Simulation summary

monoclinic Y₅PTe₅ [C2/m, No. 12] / hybrid DFT (HSE06) / computed Eg (with SOC) 0.00 eV